## As2AuNiSr2 (#187)
r2SCAN results
imaginary part of the interband dielectric function at 0.5 eV: 7.8
imaginary part of the interband dielectric function at 0.75 eV: 12
imaginary part of the interband dielectric function at 1 eV: 9.8
imaginary part of the interband dielectric function at 1.25 eV: 11
imaginary part of the interband dielectric function at 1.5 eV: 10
imaginary part of the interband dielectric function at 2 eV: 7.3

## Ag3F8Fe (#1), (100) facet, top layer 4 F, then Ag2Fe, from the bulk band edges
HSE06 results
conduction band minimum below the vacuum level: 8.16 eV

## Rh2CrGa (Fm-3m)
r²SCAN+SOC results
magnetocrystalline anisotropy constant: 0.21 MJ/m³
magneto-crystalline anisotropy energy E_MCA: 0.072 meV per magnetic atom

## rhombohedral CaCN2(01-12) on orthorhombic YCrO3(100)
r²SCAN+rVV10 with HSE06 band edges results
ΔEv (CaCN2 relative to YCrO3): 0.56 eV
ΔEc (CaCN2 relative to YCrO3): 0.98 eV

## Ru3Zr7 (#186)
r2SCAN results
imaginary part of the interband dielectric function at 0.5 eV: 111
imaginary part of the interband dielectric function at 0.75 eV: 77
imaginary part of the interband dielectric function at 1 eV: 49
imaginary part of the interband dielectric function at 1.25 eV: 35
imaginary part of the interband dielectric function at 1.5 eV: 34
imaginary part of the interband dielectric function at 2 eV: 31

## chalcopyrite BeGeP2, Ge-on-P antisite, at the chemical potential limit most favorable to the defect
r²SCAN with HSE06 band edges results
ΔEf(q = +1) with the Fermi energy at the VBM: 1.21 eV
ΔEf(q = 0) with the Fermi energy at the VBM: 1.28 eV
ΔEf(q = -1) with the Fermi energy at the VBM: 1.94 eV

## Cu2UO2(PO4)2 (C2/m), neutral Cu vacancy, Cu-rich
r2SCAN results
formation energy: 3.94 eV

## Cu2ZnIrO6 (P1)
r²SCAN+U results
magnetic moment: 0.00 μB per atom